DFT-HSE06 run on In1 Na3 Sc2 Se6 (C2/m, monoclinic) finished: computed least direct gap = 2.39 eV, computed band gap with spin-orbit coupling = 1.86 eV, computed least direct gap with spin-orbit coupling = 2.23 eV
DFT-r2SCAN run on zinc blende ZnS finished: computed least direct gap = 2.70 eV; vs expt.: band gap 3.6 eV (β, 0 K)
DFT-HSE06 run on Mg1 Rb1 Te3 U1 (P2₁/m, monoclinic) finished: computed least direct gap = 0.91 eV
DFT-HSE06 run on C₁₂H₁₂N₂O₂ (P2₁/c, monoclinic) finished: computed least direct gap = 4.79 eV, computed band gap with spin-orbit coupling = 4.72 eV